According to r²SCAN, cubic In₃La [Pm-3m, no. 221] has a phonon contribution to the Helmholtz free energy (T = 50 K) of 15 meV/atom, a phonon contribution to the Helmholtz free energy (T = 100 K) of 7 meV/atom, a phonon contribution to the Helmholtz free energy (T = 200 K) of -25 meV/atom, a phonon contribution to the Helmholtz free energy (T = 298 K) of -68 meV/atom, a phonon contribution to the Helmholtz free energy (T = 600 K) of -247 meV/atom and a phonon contribution to the Helmholtz free energy (T = 1000 K) of -544 meV/atom.
At the r²SCAN level, rhombohedral O₁₆Sr₂Zr₇ [R-3, no. 148] shows a phonon contribution to the Helmholtz free energy (T = 50 K) of 65 meV/atom, a phonon contribution to the Helmholtz free energy (T = 100 K) of 64 meV/atom, a phonon contribution to the Helmholtz free energy (T = 200 K) of 56 meV/atom, a phonon contribution to the Helmholtz free energy (T = 298 K) of 40 meV/atom, a phonon contribution to the Helmholtz free energy (T = 600 K) of -44 meV/atom and a phonon contribution to the Helmholtz free energy (T = 1000 K) of -211 meV/atom.
According to r²SCAN, rhombohedral B₂BaO₆Rh [R-3, no. 148] has a phonon contribution to the Helmholtz free energy (T = 50 K) of 92 meV/atom, a phonon contribution to the Helmholtz free energy (T = 100 K) of 91 meV/atom, a phonon contribution to the Helmholtz free energy (T = 200 K) of 82 meV/atom, a phonon contribution to the Helmholtz free energy (T = 298 K) of 67 meV/atom, a phonon contribution to the Helmholtz free energy (T = 600 K) of -10 meV/atom and a phonon contribution to the Helmholtz free energy (T = 1000 K) of -163 meV/atom.
According to r²SCAN+rVV10, tetragonal Ba₄Ga₄Se₁₂Sn [P-42₁c, no. 114] has a phonon contribution to the Helmholtz free energy (T = 50 K) of 24 meV/atom, a phonon contribution to the Helmholtz free energy (T = 100 K) of 17 meV/atom, a phonon contribution to the Helmholtz free energy (T = 200 K) of -8 meV/atom, a phonon contribution to the Helmholtz free energy (T = 298 K) of -45 meV/atom, a phonon contribution to the Helmholtz free energy (T = 600 K) of -202 meV/atom and a phonon contribution to the Helmholtz free energy (T = 1000 K) of -470 meV/atom.
At the r²SCAN+rVV10 level, orthorhombic AsBBaS₄ [Pnma, no. 62] shows a phonon contribution to the Helmholtz free energy (T = 50 K) of 48 meV/atom, a phonon contribution to the Helmholtz free energy (T = 100 K) of 44 meV/atom, a phonon contribution to the Helmholtz free energy (T = 200 K) of 27 meV/atom, a phonon contribution to the Helmholtz free energy (T = 298 K) of 0.0 meV/atom, a phonon contribution to the Helmholtz free energy (T = 600 K) of -121 meV/atom and a phonon contribution to the Helmholtz free energy (T = 1000 K) of -339 meV/atom.
According to r²SCAN, CuFeSe2 [P-42m] has a phonon contribution to the Helmholtz free energy (T = 50 K) of 28 meV/atom, a phonon contribution to the Helmholtz free energy (T = 100 K) of 23 meV/atom, a phonon contribution to the Helmholtz free energy (T = 200 K) of 1 meV/atom, a phonon contribution to the Helmholtz free energy (T = 298 K) of -31 meV/atom, a phonon contribution to the Helmholtz free energy (T = 600 K) of -175 meV/atom and a phonon contribution to the Helmholtz free energy (T = 1000 K) of -425 meV/atom.
According to r²SCAN, orthorhombic GaLaOS₂ [Pbcm, no. 57] has a phonon contribution to the Helmholtz free energy (T = 50 K) of 46 meV/atom, a phonon contribution to the Helmholtz free energy (T = 100 K) of 43 meV/atom, a phonon contribution to the Helmholtz free energy (T = 200 K) of 28 meV/atom, a phonon contribution to the Helmholtz free energy (T = 298 K) of 4 meV/atom, a phonon contribution to the Helmholtz free energy (T = 600 K) of -109 meV/atom and a phonon contribution to the Helmholtz free energy (T = 1000 K) of -317 meV/atom.